DFT results

Crystal & Symmetry & Functional & Result \\
\hline
Ce(H$_2$PO$_2$)$_3$·H$_2$O & P$\bar{1}$ & r2SCAN+rVV10 & total spin moment per formula unit 1.00 μB \\
PtIn$_8$O$_8$ & Fm$\bar{3}$m & r2SCAN meta-GGA & total magnetic moment 0.00 μB/formula unit \\
Sn(BF$_4$)F & P2$_1$ & r2SCAN+rVV10 & magnetic moment 0.00 μB/formula unit \\
Mg$_3$HgSn$_2$Se$_8$ & C2/m & r2SCAN+rVV10 & total magnetic moment 0.00 μB/formula unit \\
Na2SrSbH & I4/mcm & r2SCAN+rVV10 & net magnetic moment 0.00 μB/formula unit \\
TiMoN$_2$ & Pmmn & HSE06 hybrid DFT & total spin moment per formula unit 0.00 μB \\
LiAgO & P-6m2 & r2SCAN meta-GGA & total magnetic moment 0.00 μB/formula unit \\
copper germanium telluride (Cu$_2$GeTe$_3$) & Imm2 & rev-vdW-DF2 & magnetic moment per formula unit 0.00 μB \\